compound; symmetry; system; theory; remark; Fermi velocity averaged over the Fermi surface [10⁵ m/s]
hcp Co; P63/mmc; uniaxial strain ε = -2.4% along [1-100]; PBEsol; doubtful; 3.442
intermetallic InMg; P4/mmm; -; PBEsol; doubtful; 12.64
CaSn2Sb; P4/mmm; -; r²SCAN; doubtful; 7.377
intermetallic PtCd3; P4/mmm; keeping the PtAu3 lattice; HSE06; doubtful; 11.34
CaLuGaSi; Amm2; on the lattice of CaLaGaSi; PBEsol; doubtful; 3.067